[r2SCAN+D3(BJ)] In2 Sb4 Se4 Te5 (#8), sheet, 1L nanosheet: cleavage energy Ecl = 0.3 J m⁻²
[r2SCAN] Mg2MnPd4Sb (R-3m), 121Sb Mössbauer spectrum: δIS (Sb, rel. to InSb) = 1.86 mm/s, e²qQ for Sb = -0.68 mm/s, EFG tensor eigenvalue Vzz for Sb = 1.56 ×10²¹ V/m², Sb quadrupolar asymmetry parameter ηQ = 0.00
[HSE06] AlCrRhO6 (P42nm): calculated energy band gap = 0.2 eV
[r2SCAN+rVV10] Ag2 Ga1 Mn1 Se4 (#82), evaluated at temperature T = 300 K (remark: metallic, and in good metals electrons carry most of the heat; the lattice part leaves out scattering by electrons, so may be too high): κ_lat = 1.0 W m-1 K-1, κL (isotopically pure) = 1.0 W m-1 K-1, lattice thermal conductivity of a polycrystal with 100 nm grains = 0.77 W m-1 K-1, lattice thermal diffusivity (D_lat) = 0.64 mm²/s, CV = 1.61 MJ/(m³ K), heat-capacity-weighted anharmonic phonon linewidth as a percentage of frequency = 4.4